{"compound": "ZrIrCoAl", "space_group": "F-43m", "method": "PBEsol+DMFT", "largest lasting moment of a d shell in the paramagnet [μB]": 0.751, "largest instantaneous moment of a d shell [μB]": 1.537, "mass enhancement of the quasiparticles": 2.382}
{"compound": "AgGaSe₄Zn₂", "space_group": "Pc", "method": "r²SCAN", "volume [Å³/atom]": 23.8}
{"compound": "BiCa₄OSb", "space_group": "I4mm", "method": "r2SCAN+rVV10", "electron density of states mass [m_e]": 0.33, "effective density of conduction states at 300 K [per cm³]": 4.7e+18, "distance to the next conduction band [eV]": 0.40, "hole mass [m_e]": 0.36, "hole density of states mass [m_e]": 0.71, "effective density of valence states at 300 K [per cm³]": 1.5e+19}
{"compound": "InGaS3", "space_group": "Cmc21", "method": "r2SCAN+rVV10 and r2SCAN", "remark": "signs depend on the cell's orientation", "piezoelectric stress coefficient (e15) [C/m²]": 0.12, "piezoelectric stress coefficient (e24) [C/m²]": 0.05, "piezoelectric stress coefficient (e31) [C/m²]": -0.04, "piezoelectric stress coefficient (e32) [C/m²]": 0.03, "piezoelectric stress coefficient (e33) [C/m²]": -0.24}
{"compound": "YPd2Bi", "space_group": "P4/mmm", "system": "P4/mmm order with 33% unlike pairs", "method": "TPSS", "remark": "doubtful: it includes the strain energy of another functional's geometry", "energy relative to the Fm-3m order [meV/atom]": 101.8}
{"compound": "Co₂Cu₂MoZr₃", "space_group": "P4mm", "method": "r²SCAN", "density of states within about 0.2 eV of the Fermi level [states/eV per atom]": 0.614, "shear modulus (Hill average) [GPa]": 46.13, "Young's modulus (Hill average) [GPa]": 125.7, "elastic constant C11 [GPa]": 230.2, "elastic constant C12 [GPa]": 99.64, "elastic constant C13 [GPa]": 132.0}
{"compound": "C₂₀H₂₀F₆O₄PS₁₂", "space_group": "P-1", "system": "neutral H vacancy defect, Wyckoff 2i, x = 0.22, y = 0.32, z = 0.12, hydrogen-rich growth", "method": "r2SCAN+rVV10", "unrelaxed formation energy [eV]": 2.42}
{"compound": "CMgNiRh₂", "space_group": "P4/mmm", "system": "-2.4% biaxial strain in (110), no Poisson relaxation", "method": "LAK", "density of states within about 0.2 eV of the Fermi level [states/eV per atom]": 0.230}
{"compound": "BaO₆TeTi", "space_group": "P-31c", "method": "r²SCAN", "rms displacement at 298 K (Ba, c) [Å]": 0.080, "rms displacement at 298 K (Ba, perpendicular to c) [Å]": 0.108, "rms displacement at 298 K (Ti, c) [Å]": 0.106, "rms displacement at 298 K (Ti, perpendicular to c) [Å]": 0.073, "rms displacement at 298 K (Te, c) [Å]": 0.081, "rms displacement at 298 K (Te, perpendicular to c) [Å]": 0.069}
{"compound": "AsRh₆Sn₃Sr", "space_group": "P-6m2", "method": "r²SCAN", "energy of formation [eV/atom]": -0.57}
{"compound": "ILaO₂Sr", "space_group": "Cmcm", "method": "r2SCAN+rVV10", "mean electron mass [m_e]": 1.30}
{"compound": "pyroxene CaGe₂NiO₆", "system": "for T = 600 K", "method": "r2SCAN+U", "lattice thermal conductivity [W/(m K)]": 3.1, "isotopically pure lattice thermal conductivity [W/(m K)]": 3.1, "lattice thermal conductivity in 100 nm grains [W/(m K)]": 2.7, "lattice thermal diffusivity [mm²/s]": 0.96, "isochoric heat capacity [MJ/(m³ K)]": 3.21, "heat capacity weighted anharmonic linewidth percent of frequency": 4.1}
{"compound": "O₅Se₂", "space_group": "P2₁/c", "system": "O vacancy defect, Wyckoff 4e, x = 0.21, y = 0.61, z = 0.88, equilibrated with the competing phases the compound would decompose into", "method": "r2SCAN+rVV10 with HSE06 band edges", "remark": "From another starting structure this defect rearranged the whole cell, so a lower form exists, its energies are upper limits, and its levels may be wrong", "formation energy with Fermi level at valence band top (charge 0) [eV]": 0.10, "formation energy with Fermi level at valence band top (charge -1) [eV]": 3.53, "formation energy with Fermi level at valence band top (charge -2) [eV]": 5.58}
{"compound": "Ag₂Y", "space_group": "I4/mmm", "method": "r²SCAN", "mean Bader charge (Y) [e]": 1.67, "mean Bader charge (Ag) [e]": -0.83}
{"compound": "K₃O₈S₂Tl", "space_group": "P-3m1", "method": "r2SCAN shifted to the HSE06 gap", "onset of direct absorption at 1 per μm [eV]": 5.42, "theoretical onset above band gap [eV]": 0.11, "onset of direct absorption at 10 per μm [eV]": 5.50, "direct absorption at 589 nm [per μm]": 0.00, "efficiency of an ideal solar cell 0.5 μm thick by direct absorption [%]": 0.0}
{"compound": "Mg2ZnHgS4", "space_group": "P-42m", "method": "PET-OMat-S (machine-learned potential)", "lowest optical phonon at the zone centre (negative if imaginary) [cm⁻¹]": 44.61}
{"compound": "Ca2In2Se5", "space_group": "P-3m1", "method": "r2SCAN+D3(BJ)", "energy of formation [eV/atom]": -1.40}
{"compound": "BaO₈RhS₂", "space_group": "P-1", "method": "r2SCAN shifted to the HSE06 gap", "refractive index at long wavelengths": 1.72, "electronic permittivity": 2.95, "refractive index at 589 nm": 1.74, "birefringence at long wavelengths": 0.061, "birefringence at 589 nm": 0.065, "Abbe number": 43}
{"compound": "CoPdRhZr", "space_group": "Pmmm", "method": "RPA@PBEsol", "remark": "doubtful: it includes the strain energy of another functional's geometry", "energy of formation [eV/atom]": -0.55}
{"compound": "O₉S₂Zn₃", "space_group": "P2₁/m", "system": "Cu replacing Zn, at (0, 0, 0), Wyckoff 2a", "method": "r2SCAN with HSE06 band edges", "transition level above valence band (+1/0) [eV]": 0.90, "transition level below conduction band (+1/0) [eV]": 4.72, "transition level above valence band (0/-1) [eV]": 3.66, "transition level below conduction band (0/-1) [eV]": 1.96}
{"compound": "wollastonite (CaO₃Si)", "space_group": "P-1", "method": "an estimate of Ce³⁺'s light (r2SCAN+U ΔSCF and a learned potential's force constants, scaled to measurement)", "estimated energy of Ce³⁺'s 5d-4f emission [eV]": 3.49}
{"compound": "CrMnO₄", "space_group": "Cmcm", "method": "r2SCAN+U", "hole mass (along c) [m_e]": 1.4, "hole mass (along a) [m_e]": 2.2, "hole mass (along b) [m_e]": 5.6}
{"compound": "Al₄AuCa₂Pt", "space_group": "Amm2", "method": "r²SCAN", "remark": "metallic, and in good metals electrons carry most of the heat", "bulk over shear modulus": 1.46, "longitudinal sound speed [km/s]": 4.59, "transverse sound speed [km/s]": 2.74, "mean sound speed [km/s]": 3.04, "Debye temperature [K]": 333, "minimum lattice thermal conductivity [W/(m K)]": 0.76}
{"compound": "LiBaScCl6", "space_group": "P-31c", "method": "r²SCAN", "r2SCAN gap without the coupling [eV]": 4.59}